{"compound": "LaAgZn2", "space_group": "Fm-3m", "method": "optB88-vdW", "volume of the conventional unit cell [Å³]": 327.2, "number of formula units Z": 4, "volume per atom [Å³]": 20.45}
{"compound": "Mg4RhZn", "space_group": "P4/mmm", "method": "HSE", "volume of the conventional unit cell (Z = 1) [Å³]": 107.9, "volume per atom [Å³]": 17.98}
{"compound": "RbCoO2", "space_group": "No. 33", "method": "r2SCAN+U", "volume of the conventional unit cell [Å³]": 263.0, "number of formula units Z": 4, "volume per atom [Å³]": 16.44}
{"compound": "MnZn4", "space_group": "No. 229", "method": "GGA-PBEsol", "remark": "not the ground state", "volume of the conventional unit cell [Å³]": 179.1, "number of formula units Z": 2}
{"compound": "In3AlGaSbAs4", "space_group": "Cm", "method": "r²SCAN", "volume of the conventional unit cell (20 atoms) [Å³]": 544.5, "volume per atom [Å³]": 27.23}
{"compound": "SnPbGe7Si", "space_group": "No. 8", "method": "MACE-MPA-0 (machine-learned potential)", "volume of the conventional unit cell (20 atoms) [Å³]": 511.5, "volume per atom [Å³]": 25.57}
{"compound": "hexagonal yttrium disilicide", "method": "HSE06+D3", "volume of the conventional unit cell (3 atoms) [Å³]": 53.79}
{"compound": "Tl3HgCdTa3O14", "space_group": "No. 15", "method": "GGA-PBEsol", "volume of the conventional unit cell (88 atoms) [Å³]": 1155}
{"compound": "Pt5Se4", "space_group": "P21/c", "method": "r²SCAN", "volume of the conventional unit cell (18 atoms) [Å³]": 338.0}
{"compound": "KAgC2", "space_group": "No. 123", "method": "GGA-PBEsol", "volume of the conventional unit cell (4 atoms) [Å³]": 94.06}
{"compound": "LiCuO2", "space_group": "No. 156", "method": "GGA-PBEsol", "volume of the conventional unit cell (Z = 1) [Å³]": 37.72}
{"compound": "AgTa2Sb3", "space_group": "P-4m2", "method": "GGA-PBEsol", "volume of the conventional unit cell [Å³]": 122.1, "number of atoms in the cell": 6}
{"compound": "Sc2Ti2Se7", "space_group": "No. 12", "method": "MACE-MPA-0 (machine-learned potential)", "volume of the conventional unit cell (Z = 2) [Å³]": 623.2}
{"compound": "lanthanum oxide nitrate (LaO(NO3))", "space_group": "No. 59", "method": "r²SCAN", "volume of the conventional unit cell [Å³]": 154.7, "number of atoms in the cell": 12}
{"compound": "Ga4P3N", "space_group": "No. 221", "method": "r²SCAN", "volume of the conventional unit cell (8 atoms) [Å³]": 120.9}
{"compound": "Nb8Al2C3N3", "space_group": "No. 164", "method": "GGA-PBE", "volume of the conventional unit cell (16 atoms) [Å³]": 205.4}
{"compound": "LaNi2Rh3", "space_group": "No. 191", "method": "r²SCAN", "volume of the conventional unit cell [Å³]": 95.94, "number of atoms in the cell": 6, "volume per atom [Å³]": 15.99}
{"compound": "common salt (NaCl)", "method": "PET-OMat (a learned potential that was trained on PBE), at its own relaxed structure and not DFT's", "volume of the conventional unit cell (Z = 4) [Å³]": 184.9}
{"compound": "PbSbO2Cl", "space_group": "No. 63", "method": "HSE", "volume of the conventional unit cell [Å³]": 381.0, "number of formula units Z": 4}
{"compound": "NbPdSi", "space_group": "No. 189", "method": "r²SCAN", "volume of the conventional unit cell (9 atoms) [Å³]": 136.0, "volume per atom [Å³]": 15.11}
{"compound": "Nb3SICl6", "space_group": "No. 156", "method": "r2SCAN+rVV10", "volume of the conventional unit cell (Z = 1) [Å³]": 259.5}
{"compound": "ScC2", "space_group": "C2/c", "method": "PET-OMat-S (machine-learned potential)", "volume of the conventional unit cell (Z = 4) [Å³]": 140.7, "volume per atom [Å³]": 11.72}
{"compound": "AlCu", "space_group": "Imma", "method": "GGA-PBE", "volume of the conventional unit cell (16 atoms) [Å³]": 220.1, "volume per atom [Å³]": 13.76}
{"compound": "BeGa4S7", "space_group": "No. 5", "method": "r²SCAN", "volume of the conventional unit cell [Å³]": 487.0, "number of atoms in the cell": 24}